DFT results

crystal, symmetry, system, method, remark, result
AsBePSn, I2₁2₁2₁, p-type conduction, r2SCAN+SOC, "The undoped crystal's own electrons and holes change the coefficient by 10 μV/K or more up to 10¹⁸ per cm³ at 900 K, and the second set's often at heavier doping and lower temperature too. Those values hang on the gap, and on giving electrons and holes the same relaxation time. r2SCAN usually makes a gap too narrow. HSE06 gives these bands a gap of 1.33 eV", S at carrier concentration 1e+18 cm⁻³ and T = 900 K 576 μV/K; S at carrier concentration 1e+19 cm⁻³ and T = 900 K 417 μV/K; S at carrier concentration 1e+20 cm⁻³ and T = 900 K 239 μV/K; S at carrier concentration 1e+21 cm⁻³ and T = 900 K 104 μV/K
Li₄Nb₃O₁₂Ta, R3, negative charge carriers (e⁻), r2SCAN+SOC, -, S at carrier concentration 1e+18 cm⁻³ and T = 900 K -830 μV/K; S at carrier concentration 1e+19 cm⁻³ and T = 900 K -632 μV/K; S at carrier concentration 1e+20 cm⁻³ and T = 900 K -434 μV/K; S at carrier concentration 1e+21 cm⁻³ and T = 900 K -236 μV/K
As₂O₇SrZn, P2₁/c, negative charge carriers (e⁻), HSE06+SOC, -, S at carrier concentration 1e+18 cm⁻³ and T = 900 K -530 μV/K; S at carrier concentration 1e+19 cm⁻³ and T = 900 K -334 μV/K; S at carrier concentration 1e+20 cm⁻³ and T = 900 K -153 μV/K
HoRbS₂, R3̄m, negative charge carriers (e⁻), r2SCAN+SOC, -, S at carrier concentration 1e+18 cm⁻³ and T = 900 K -675 μV/K; S at carrier concentration 1e+19 cm⁻³ and T = 900 K -477 μV/K; S at carrier concentration 1e+20 cm⁻³ and T = 900 K -282 μV/K; S at carrier concentration 1e+21 cm⁻³ and T = 900 K -114 μV/K
ordered Ba₀.₂Sr₀.₈O, C2/m, p-type conduction, r2SCAN+SOC, -, S at carrier concentration 1e+18 cm⁻³ and T = 900 K 875 μV/K; S at carrier concentration 1e+19 cm⁻³ and T = 900 K 676 μV/K; S at carrier concentration 1e+20 cm⁻³ and T = 900 K 478 μV/K; S at carrier concentration 1e+21 cm⁻³ and T = 900 K 283 μV/K
Ruddlesden-Popper Cd₂Cl₇Rb₃, -, p-type conduction, HSE06+SOC, -, S at carrier concentration 1e+18 cm⁻³ and T = 900 K 778 μV/K; S at carrier concentration 1e+19 cm⁻³ and T = 900 K 579 μV/K; S at carrier concentration 1e+20 cm⁻³ and T = 900 K 380 μV/K; S at carrier concentration 1e+21 cm⁻³ and T = 900 K 176 μV/K
O₆Pt₃Zn, Cmmm, negative charge carriers (e⁻), r2SCAN+SOC, "The undoped crystal's own electrons and holes change the coefficient by 10 μV/K or more up to 10²⁰ per cm³ at 600 K and up to 10²⁰ at 900 K, and the second set's often at heavier doping and lower temperature too. Those values, of which some even have their sign reversed, hang on the gap, and on giving electrons and holes the same relaxation time. r2SCAN usually makes a gap too narrow. HSE06 gives these bands a gap of 1.12 eV", S at carrier concentration 1e+18 cm⁻³ and T = 900 K 221 μV/K; S at carrier concentration 1e+19 cm⁻³ and T = 900 K 202 μV/K; S at carrier concentration 1e+20 cm⁻³ and T = 900 K -52 μV/K; S at carrier concentration 1e+21 cm⁻³ and T = 900 K -229 μV/K
Se₂Te, R3̄m, p-type conduction, HSE06+SOC, -, S at carrier concentration 1e+18 cm⁻³ and T = 900 K -53 μV/K; S at carrier concentration 1e+19 cm⁻³ and T = 900 K 88 μV/K; S at carrier concentration 1e+20 cm⁻³ and T = 900 K 279 μV/K; S at carrier concentration 1e+21 cm⁻³ and T = 900 K 117 μV/K
NaScS2, R-3m, holes, r2SCAN+SOC, -, S at carrier concentration 1e+18 cm⁻³ and T = 900 K 704 μV/K; S at carrier concentration 1e+19 cm⁻³ and T = 900 K 506 μV/K; S at carrier concentration 1e+20 cm⁻³ and T = 900 K 311 μV/K; S at carrier concentration 1e+21 cm⁻³ and T = 900 K 137 μV/K
AuTeI, P21/c, holes, r2SCAN+SOC, "The undoped crystal's own electrons and holes change the coefficient by 10 μV/K or more up to 10¹⁸ per cm³ at 600 K and up to 10¹⁹ at 900 K, and the second set's often at heavier doping and lower temperature too. Those values hang on the gap, and on giving electrons and holes the same relaxation time. r2SCAN usually makes a gap too narrow. HSE06 gives these bands a gap of 1.15 eV", S at carrier concentration 1e+18 cm⁻³ and T = 900 K 11 μV/K; S at carrier concentration 1e+19 cm⁻³ and T = 900 K 444 μV/K; S at carrier concentration 1e+20 cm⁻³ and T = 900 K 338 μV/K; S at carrier concentration 1e+21 cm⁻³ and T = 900 K 154 μV/K
Ba₂ClCuO₂, R3̄m, p-type conduction, HSE06+SOC, "The holes are so heavy that they may hop rather than move in bands, which the calculation assumes", S at carrier concentration 1e+18 cm⁻³ and T = 900 K 882 μV/K; S at carrier concentration 1e+19 cm⁻³ and T = 900 K 684 μV/K; S at carrier concentration 1e+20 cm⁻³ and T = 900 K 485 μV/K; S at carrier concentration 1e+21 cm⁻³ and T = 900 K 285 μV/K
PbAs2O6, P-31m, holes, HSE06+SOC, -, S at carrier concentration 1e+18 cm⁻³ and T = 900 K 659 μV/K; S at carrier concentration 1e+19 cm⁻³ and T = 900 K 462 μV/K; S at carrier concentration 1e+20 cm⁻³ and T = 900 K 270 μV/K; S at carrier concentration 1e+21 cm⁻³ and T = 900 K 126 μV/K